Calculated properties

crystal, space group, system, expt., functional, remark, result
HgGa2Se3, C2/m, "temperature: 300, grain: 20", -, HSE06+D3, -, "BTE-calculated κ_latt in the direction of easiest heat flow at 300 K (DFT-HSE06) 4.65 W/m·K; κL,avg (300 K, isotopically pure, BTE, HSE06) 2.39 W/m·K; fractional four-phonon scattering rate Γ4/Γ_tot of heat-carrying phonons at 300 K from the HSE06 Boltzmann transport equation (BTE) 17.0 %; Λ at κ_cum/κL = 0.5 (HSE06 phonon BTE, 300 K) 37.8 nm; a-axis lattice thermal conductivity at 300 K (BTE, HSE06) 1.07 W/m·K; lattice thermal conductivity along the b axis at 300 K from the Boltzmann transport equation with HSE06 4.65 W/m·K"
Sr2RuH6, Fm-3m, -, -, DFT-r2SCAN, -, Vzz(Sr) 0.00 ×10²¹ V/m²; Vzz(Ru) 0.00 ×10²¹ V/m²; Vzz(H) 0.85 ×10²¹ V/m²; EFG asymmetry parameter η at the H site 0.00; H quadrupolar coupling constant CQ (absolute value) 0.059 MHz; position of the highest-frequency peak in the hydrogen NQR spectrum 0.044 MHz
MgBe5As2Se3, Imm2, "bands: hse06, direction: fastest, kelvin: 300, field: 100, length: 50", -, ensemble Monte Carlo (on r2SCAN's valleys corrected by HSE06), -, maximum electron drift velocity 1.77 10⁷ cm/s; applied field needed to bring electrons to 90% of their highest drift velocity 96 kV/cm; drop in electron drift velocity from its peak to its value at twice the peak field 20 %; electron drift velocity at 100 kV/cm 1.62 10⁷ cm/s; electron ⟨E⟩ at 100 kV/cm 0.099 eV; transient electron drift velocity averaged over the initial 50 nm at 100 kV/cm 1.55 10⁷ cm/s
SrRh6GeAs3, P-6m2, -, -, DFT-r2SCAN, -, Sr 4d PDOS at EF (states/eV/Sr atom) 0.19; Rh 4d PDOS at EF (states/eV/Rh atom) 0.57; Ge 4s PDOS at EF (states/eV/Ge atom) 0.037; Ge 4p PDOS at EF (states/eV/Ge atom) 0.14; As 4s PDOS at EF (states/eV/As atom) 0.032; As 4p PDOS at EF (states/eV/As atom) 0.25
ordered Sr2Sb0.5As0.5, P4/mmm, -, -, r2SCAN+rVV10, -, As 4p orbital occupancy per atom 4.9; EF-referenced center of mass of the occupied As 4p partial DOS -2.93 eV
CdSiAsP, Cc, "As vacancy, in the growth that favours it most", -, r2SCAN with HSE06 band edges, -, formation energy (EF = Eg/2) 2.36 eV
KAgBeCl4, P21/m, -, -, r2SCAN+rVV10, -, mean atomic volume 23 Å³/atom
La2YBiTe2, Imm2, -, -, r2SCAN+SOC, doubtful: it includes the strain energy of another functional's geometry, formation energy from the elements -1.6 eV per atom
A-site-ordered perovskite YCu3Mn4O12, Im-3, -, "saturation moment per atom = 0.47 μB (distorted perovskite, NaMn7O12 type, 4.2 K, magnetisation isotherms)", r2SCAN+U, -, largest atom-resolved magnetic moment 2.87 μB; spontaneous magnetization 0.61 T; absolute DOS spin polarization at EF 100 %; energy change from FM to the most stable non-FM ordering -51 meV per magnetic atom
Rb2GeS3, C2/m, T = 300 K, -, r2SCAN+rVV10, -, κL along a in a single 100 nm grain 0.53 W/m·K; b-axis lattice thermal conductivity of a single 100 nm grain 0.78 W/m·K; intragrain lattice thermal conductivity along c for a grain size of 100 nm 0.47 W/m·K
BaIrIn, P21/c, -, -, DFT-r2SCAN, -, unscreened free-electron (Drude) plasma energy 2.37 eV; lowest principal unscreened plasma frequency 1.71 eV; lowest-energy plasmon 9.94 eV; absorptance averaged over the solar spectrum in the opaque limit 50 %; visible light transmittance of a 10 nm film 39 %; width of the hyperbolic region 0.00 eV
YScAl4, F-43m, "(110) surface plane, top layer half a plane of Al, then YScAl2", -, DFT-r2SCAN, -, azimuthally averaged tensile surface stress 0.8 N/m
CaIn2P2, P63/mmc, "Ge_P, at the allowed chemical potentials that minimize its formation energy", -, r2SCAN with HSE06 band edges, -, "E_f(q = 0, EF = E_VBM) 0.52 eV; E_f(q = -1, EF = E_VBM) 0.53 eV"
BaSr2CoO5, I4/mcm, T = 300 K, -, r2SCAN+U, -, κ_lat (a axis) 2.0 W/m·K; κL along b 2.0 W/m·K; lattice thermal conductivity along [001] 2.1 W/m·K
h-BN, P63/mmc, N on B's site next to N on B's site, -, DFT-HSE06, -, (2+/1+) charge transition level above the VBM 0.90 eV; (2+/1+) charge transition level below the CBM 4.65 eV; (1+/0) charge transition level above the VBM 1.80 eV; (1+/0) charge transition level below the CBM 3.75 eV
AuCu, Pm-3m, under biaxial strain of -2.4% in the (001) plane, -, CHGNet 0.3.0 (machine-learned potential), -, strain energy Es -0.805 meV per atom; half-trace of the in-plane stress tensor (compression negative) 0.524 GPa